Simulation summary

Co4AlInGaGe (Pmm2)
functional: HSE
remark: doubtful
unit-cell volume (Z = 1): 102.7 Å³

C15 GdFe2 (Fd-3m, cubic)
functional: BLYP
conventional cell volume: 406.8 Å³
number of formula units Z: 8
volume per atom: 16.95 Å³

MnNiRuZn (P4mm, tetragonal)
functional: r²SCAN
unit-cell volume: 50.44 Å³
number of atoms in the cell: 4

TiSn3O8 (R-3)
functional: GGA-PBE
cell volume V (hexagonal axes, Z = 3): 405.6 Å³
volume per atom: 11.27 Å³

WTi2ReS8 (P-6m2, hexagonal)
functional: vdW-DF-C09
unit cell volume: 213.0 Å³
number of atoms in the cell: 12

Mo4Al3 (Fmmm)
functional: r²SCAN
unit cell volume (Z = 4): 425.9 Å³

PtAg2Cu4 (R3m, rhombohedral)
functional: r²SCAN
volume of the conventional unit cell (hexagonal axes): 290.8 Å³
number of atoms in the cell: 21

Cs2Sb2Al2O7 (P-3m1)
functional: DFT-LDA
unit cell volume (Z = 1): 238.4 Å³

PdNi2ZnCd2 (I4mm, tetragonal)
functional: r²SCAN
unit-cell volume: 346.3 Å³
number of formula units Z: 4

ZrAu (P4/nmm, tetragonal)
functional: r²SCAN
unit cell volume: 79.72 Å³
number of atoms in the cell: 4

B2NP (P-6m2)
functional: r²SCAN+rVV10
unit cell volume: 49.53 Å³
number of atoms in the cell: 4
volume per atom: 12.38 Å³

PbSnSeTe (P4/mmm, tetragonal)
functional: GGA-PBEsol
unit cell volume: 120.4 Å³
number of formula units Z: 1

TiS2 (Pa-3)
functional: rev-vdW-DF2
conventional cell volume: 213.6 Å³
number of atoms in the cell: 12

Rb2Pt3S4 (Fmmm, orthorhombic)
functional: RPBE
cell volume (36 atoms): 1033 Å³

LiPtGe (Pnma, orthorhombic)
functional: r²SCAN+rVV10
unit-cell volume: 192.0 Å³
number of formula units Z: 4
volume per atom: 16.00 Å³

LiBeSbO4 (Pnma, orthorhombic)
functional: r²SCAN+rVV10
cell volume V (28 atoms): 262.1 Å³